First-principles data

linear response in r²SCAN predicts that Ga2ZnMg [Pnma, orthorhombic] has a λep (r2SCAN) of 0.49.